DFT results

[r2SCAN] Sn3Rh4Te in #6, 119Sn Mössbauer parameters: mean isomer shift against CaSnO3 or SnO2 = 1.73 mm/s
[r2SCAN] SnGaMn4C2 in #187: largest spin moment within a sphere = 2.55 μB, best other order less best altermagnet = -36 meV per magnetic atom